Sr₂Nb₂Se₇ (space group Cmc2₁) / HSE06 hybrid DFT / theoretical band gap: 0.3 eV
LaMnAs₂ (space group I4/mmm) / r2SCAN + spin-orbit coupling / anisotropy constant K: 0.60 MJ/m³ / magnetocrystalline energy: 0.34 meV per magnetic atom
Mg₅CdS₆ (space group C2/m), at a temperature of 600 K / r2SCAN meta-GGA / lattice thermal conductivity κL: 2.4 W m-1 K-1 / isotopically pure κph: 2.4 W m-1 K-1 / phonon thermal conductivity for a grain size of 100 nm: 1.9 W m-1 K-1 / lattice thermal diffusivity (D_lat): 1.1 mm²/s / ρc_v: 2.23 MJ/(m³ K) / anharmonic linewidth/frequency (heat-capacity-weighted, %): 6.1
double perovskite Ba₂MnMoO₆, (110) surface, 2 O termination above Ba₂MnMoO₂, from the bulk band edges / r2SCAN+U / valence band maximum below the vacuum level: 5.0 eV
C₁₆H₂₄CoN₆O₁₂ (space group P1̄) / r2SCAN+rVV10 / energy separation to the next valence band of the same spin: 0.06 eV / E_VBM − E_VBM(opposite spin): 0.37 eV
Zn₂SnGeAs₄ (space group I4̄), hole carriers / HSE06 + spin-orbit coupling / peak relaxation-time-normalized power factor at 300 K with S at least 100 μV K⁻¹ in absolute value: 5.8 ×10¹⁰ W/(m K² s) / peak relaxation-time-normalized power factor at 600 K with S at least 100 μV K⁻¹ in absolute value: 26 ×10¹⁰ W/(m K² s)
HgZnSi2As3P (space group Pc) / r2SCANh / enthalpy of formation: -0.2 eV per atom
(TiO₂)₀.₇₇₃(La₂O₃)₀.₂₂₇ glass / r2SCAN+rVV10 (remark: a learned potential made the glass; this method failed its lab check; its conductivities tend to be low) / thermal conductivity (Allen-Feldman, 100 K): 0.409 W m-1 K-1 / thermal conductivity (Allen-Feldman, 150 K): 0.576 W m-1 K-1 / thermal conductivity (Allen-Feldman, 200 K): 0.699 W m-1 K-1 / thermal conductivity (Allen-Feldman, 250 K): 0.787 W m-1 K-1 / thermal conductivity (Allen-Feldman, 400 K): 0.930 W m-1 K-1 / thermal conductivity (Allen-Feldman, 500 K): 0.975 W m-1 K-1
BaAs2O6 (space group P-31m), at 600 K / r2SCAN meta-GGA / median mean free path of heat-carrying phonons: 8.3 nm / median vg of heat-carrying phonons: 3.3 km/s / median phonon lifetime (heat-carrying modes): 3.6 ps
Ag₂In₂GeSe₆ (space group Cc) / r2SCAN+rVV10 / bulk modulus divided by modulus of rigidity: 2.12 / P-wave velocity VP: 3.14 km/s / transverse sound velocity: 1.69 km/s / average acoustic velocity: 1.89 km/s / Debye temperature θD: 190 K / minimum lattice thermal conductivity: 0.41 W m-1 K-1
RbNiRuCl₆ (space group P312) / r2SCAN+U+rVV10 / effective mass of holes in the a–b plane: 9.7 m0 / hole effective mass along the c axis: 37 m0
Pb2MgI6 (space group C2/m) / r2SCAN+rVV10 / ionisation energy of the monolayer: 6.37 eV / monolayer EA: 3.32 eV / monolayer thickness between outermost atomic centers: 3.92 Å / lattice strain on going from bulk to free-standing monolayer: 0.0 % / interlayer d-spacing of the bulk: 7.06 Å / minimum interatomic separation between neighbouring layers: 4.15 Å
HfTiZr2O2 (space group P1), at 1.5 GPa / HSE06 hybrid DFT / density of electronic states g(E) within roughly 0.4 eV on either side of the Fermi level: 0.245 states/eV per atom
ZrCo₄Sn₆ (space group I4̄2m) / r2SCAN meta-GGA / G-modulus: 53.2 GPa / modulus of elasticity in tension: 139 GPa / Poisson's coefficient ν: 0.30 / D_calc: 8.55 g/cm^3 / bulk modulus (K): 118 GPa / universal anisotropy index A^U: 0.38
Ti₂VSn₂S₁₀ (space group C2/m), nanosheet, 1-layer / DFT-LDA / magnetization M: 0.1 μB per atom
CsPrPdO3 (space group C2/m) / HSE06 hybrid DFT (remark: 4f levels left out) / theoretical smallest direct gap: 2.54 eV / theoretical band gap including spin-orbit coupling: 2.23 eV
ZrTcN₃ (space group Cmcm), (011) surface / r2SCAN meta-GGA (remark: perhaps lowered by a distortion) / γ_surf: 1.1 J/m²
Y₂Si(PO₄)₂(P₂O₇) (space group P2₁2₁2) / r2SCAN meta-GGA (remark: signs depend on the cell's orientation) / frequency-doubling coefficient d14: 0.20 pm/V
Mn₂Ta₂O₇ (space group C2/m) / r2SCAN+U / elastic stiffness constant C11: 255 GPa / elastic stiffness constant C12: 100 GPa / elastic stiffness constant C13: 106 GPa / elastic stiffness constant C22: 97.2 GPa / elastic stiffness constant C23: 75.3 GPa / elastic stiffness constant C33: 155 GPa
BaAg₂SiSe₂S₂ (space group C2), hole carriers / HSE06 + spin-orbit coupling / Seebeck coefficient at 600 K and a carrier concentration of 1e+18 cm⁻³: 470 μV K⁻¹ / Seebeck coefficient at 600 K and a carrier concentration of 1e+19 cm⁻³: 276 μV K⁻¹ / Seebeck coefficient at 600 K and a carrier concentration of 1e+20 cm⁻³: 109 μV K⁻¹
Yb3Cu6Sn5 (space group Immm) / r2SCAN meta-GGA / real part ε1 of the complex permittivity for 633 nm light: -3.2 / Im(ε) at 633 nm: 19
Nb2C (space group P-3m1), -3.6% uniaxial strain along [0001] / HSE06 hybrid DFT / density of electronic states g(E) within roughly 0.2 eV on either side of the Fermi level: 0.250 states/eV per atom / average Fermi velocity: 4.162 10⁵ m/s / elastic strain energy: 23.42 meV atom⁻¹ / uniaxial stress (tension positive): -16.14 GPa
BaZnP₂O₇ (space group P1̄) / GW (G0W0@r2SCAN) / theoretical smallest direct gap: 7.88 eV / Z_VBM: 0.80 / quasiparticle residue at the bottom of the conduction band: 0.86 / theoretical band gap including spin-orbit coupling: 7.88 eV / theoretical spin-orbit-corrected direct band-gap energy: 7.88 eV
Ag₂HgSiS₄ (space group I4̄2m), hole carriers / HSE06 + spin-orbit coupling / Seebeck coefficient at 300 K and a carrier concentration of 1e+18 cm⁻³: 589 μV K⁻¹ / Seebeck coefficient at 300 K and a carrier concentration of 1e+19 cm⁻³: 390 μV K⁻¹ / Seebeck coefficient at 300 K and a carrier concentration of 1e+20 cm⁻³: 193 μV K⁻¹ / Seebeck coefficient at 300 K and a carrier concentration of 1e+21 cm⁻³: 61 μV K⁻¹
Pt₂Cu₃Au (space group P4/mmm) / r2SCAN meta-GGA / average imaginary part of the interband relative permittivity (800–2500 nm): 31
Li₂CdSn (space group Fm3̄m) / r2SCAN meta-GGA / Drude plasma frequency: 6.5 eV / rms Fermi velocity: 1.04 ×10⁶ m/s / electronic density of states N(EF) for both spin directions: 0.28 per eV per atom / electron-phonon coupling parameter λep: 0.90 / transport electron-phonon coupling constant: 1.00 / phonon energy ħω where cumulative λtr(ω) reaches λtr/2: 5.3 meV
cubic LaSe(100)/CrSi2-type NbGe₂(0001) stack / r2SCAN+rVV10 / work of separation (WoS): 2.07 J/m² / d_min (film–substrate): 2.82 Å / contact potential difference (CPD): -1.95 eV
NaCl-type SnTe, uniaxial strain ∥ [111]: +1% / M06-2X / theoretical band gap: 2.1 eV; vs observed: unstrained SnTe (Fm-3m): band gap = 0.18 eV
cotunnite-type PbBr₂, n-type conduction / HSE06 + spin-orbit coupling / Seebeck coefficient at 600 K and a carrier concentration of 1e+18 cm⁻³: -757 μV K⁻¹ / Seebeck coefficient at 600 K and a carrier concentration of 1e+19 cm⁻³: -559 μV K⁻¹ / Seebeck coefficient at 600 K and a carrier concentration of 1e+20 cm⁻³: -360 μV K⁻¹ / Seebeck coefficient at 600 K and a carrier concentration of 1e+21 cm⁻³: -165 μV K⁻¹
LuVS₄ (space group C2/c) / PBEsol+DMFT / largest screened d-shell local moment in the paramagnetic phase: 0.109 μB / maximum short-time (τ = 0) d-shell moment: 1.733 μB / quasiparticle mass enhancement: 1.140
CaY₂O₄ (space group Fd3̄m) / HSE06 hybrid DFT / bulk modulus B: 120 GPa
Ti₆Cd₂Cu (space group Fmmm), uniaxial strain ∥ [010]: +2.25% / r2SCAN meta-GGA / longest Cu–X distance (X = first-shell neighbor): 3.025 Å